Calculated properties

| compound | symmetry | system | functional | theoretical band gap [eV] |
|---|---|---|---|---|
| trigonal CsFePdF6 | P312 | - | HSE06 | 4.14 |
| orthorhombic ordered GeSe0.5Te0.5 | Pmn21 | biaxially strained by +2.4% in the (010) plane, cell otherwise fixed | GW (G₀W₀@HSE06) | 1.20 |
| orthorhombic Hf3NbO8 | Cmmm | - | HSE06 | 0.00 |
| tetragonal Hf3Ru2Ir | P4/mmm | - | r2SCAN | 0.00 |
| tetragonal Ru3ZnSi2 | P4/mmm | - | r2SCAN | 0.00 |
| In2Ga2N3As | R3m | - | r2SCAN | 0.00 |
| trigonal Mn3SBr7 | P3 | - | HSE06 | 0.81 |
| (110) cubic PtCu2Al surface | F-43m | 4.2 Å slab | SOGGA | 0.00 |